Simulation summary

[DFT-PBE] Sc2Zr5O13 (space group #1): total magnetic moment per formula unit = 0.00 μ_B
[DFT-r2SCAN] Zr15RhSi16 (space group #5): total magnetic moment per formula unit = 0.00 μ_B
[DFT-r2SCAN] GeAs (space group #164): total magnetic moment per formula unit = 0.00 μ_B
[r2SCANh] CrCl3 (space group #12): total magnetic moment per formula unit = 3.0 μ_B
[DFT-r2SCAN] Rh7AsP3 (space group #129): total magnetic moment per formula unit = 0.00 μ_B
[DFT (LDA)] TiGe (space group #187) (remark: another spin order may be lower): total magnetic moment per formula unit = 0.92 μ_B
[r2SCAN+rVV10] NaAuTe2 (space group #12): total magnetic moment per formula unit = 0.00 μ_B
[DFT-r2SCAN] Ti3Mo2As4 (space group Cm): total magnetic moment per formula unit = 0.00 μ_B
[DFT-r2SCAN] YAcOs4P4 (space group #123): total magnetic moment per formula unit = 0.00 μ_B
[DFT-HSE06] InV3O9 (space group P21/m): total magnetic moment per formula unit = 0.00 μ_B
[DFT-PBE] TiVFe2 (space group #123) (remark: another spin order may be lower): total magnetic moment per formula unit = 0.67 μ_B
[r2SCAN+D4] TaNi3 (space group #11): total magnetic moment per formula unit = 0.00 μ_B
[DFT-r2SCAN] Be2AlPN4 (space group #115): total magnetic moment per formula unit = 0.00 μ_B
[DFT-r2SCAN] Ta2Se (space group #129): total magnetic moment per formula unit = 0.00 μ_B
[DFT-r2SCAN] HfNb2TiO8 (space group #35) (remark: another spin order may be lower): total magnetic moment per formula unit = 2.00 μ_B
[DFT-PBE] Mn2Au5 (space group C2/m): total magnetic moment per formula unit = 0.00 μ_B
[DFT-r2SCAN] LaRhCd (space group P-62m): total magnetic moment per formula unit = 0.00 μ_B
[DFT-PBEsol] WTi2VO8 (space group #21) (remark: another spin order may be lower): total magnetic moment per formula unit = 2.45 μ_B
[DFT-HSE06] PdPtS2 (space group #47): total magnetic moment per formula unit = 0.00 μ_B
[DFT-r2SCAN] Sc4CoRu2Sn (space group #166): total magnetic moment per formula unit = 0.00 μ_B
[DFT-r2SCAN] NiPt2 (space group P-3m1): total magnetic moment per formula unit = 0.00 μ_B
[RPBE] SrCo2As2 (space group #139) (remark: other calculations of this phase find no net moment): total magnetic moment per formula unit = 1.04 μ_B
[OFR2] Pt5Mn (space group #123) (remark: not the ground state): total magnetic moment per formula unit = 3.72 μ_B
[DFT-PBE] Heusler MnNi2Si: total magnetic moment per formula unit = 3.79 μ_B
[r2SCAN+rVV10] Ca3Ru(CN)4 (space group #1): total magnetic moment per formula unit = 0.00 μ_B
[DFT-r2SCAN] RaPr2W2O10 (space group Ccce) (remark: 4f moments left out): total magnetic moment per formula unit = 0.00 μ_B
[r2SCAN+U] Mg2Mn3O8 (space group #186): total magnetic moment per formula unit = 9.00 μ_B
[rVV10+SOC] 1T-CrTe2 (space group #164): total magnetic moment per formula unit = 2.47 μ_B
[revPBE] CoPt2Cu (space group P2/m) (remark: another spin order may be lower): total magnetic moment per formula unit = 2.25 μ_B
[DFT-r2SCAN] Cs2Ni3C14Te4 (space group #175): total magnetic moment per formula unit = 0.00 μ_B
[DFT-PBEsol] Ba2RuBiO6 (space group Fm-3m) (remark: not the ground state): total magnetic moment per formula unit = 3.0 μ_B
[r2SCAN+rVV10] BaIrIn2 (space group #63): total magnetic moment per formula unit = 0.00 μ_B